1. strontium copper selenide (SrCu$_4$Se$_4$) [P-3m1]: r²SCAN cell volume V 180.6 Å³, number of atoms in the cell 9, volume per atom 20.07 Å³
2. Zn$_2$SSe [P3m1]: MACE-MPA-0 (machine-learned potential) unit-cell volume 88.03 Å³, number of formula units Z 1, volume per atom 22.01 Å³
3. TaZnCN [P3m1]: r²SCAN conventional cell volume 46.28 Å³, number of atoms in the cell 4
4. BaFe$_2$P$_2$O$_8$ [P-1]: CHGNet 0.3.0 (machine-learned potential) (remark: doubtful) volume of the conventional unit cell 168.7 Å³, number of formula units Z 1